{"compound": "Ag12Al3Sn", "space_group": "P4/mmm", "method": "DFT (r2SCAN)", "Ag 4d PDOS at EF (states/eV/Ag atom)": 0.055, "Al 3p PDOS at EF (states/eV/Al atom)": 0.59, "Sn 5s PDOS at EF (states/eV/Sn atom)": 0.098, "Sn 5p PDOS at EF (states/eV/Sn atom)": 0.66}